Computed values

Within r2SCAN+rVV10, C13H19N3S2 (P-1) is found to have a cell volume (74 atoms) of 700.8 Å³ and a volume per atom of 9.470 Å³.
Within r2SCAN+D4, C$_{8}$H$_{6}$F$_{4}$ (P$\bar{1}$) is found to have a conventional cell volume (Z = 1) of 167.0 Å³ and a volume per atom of 9.280 Å³.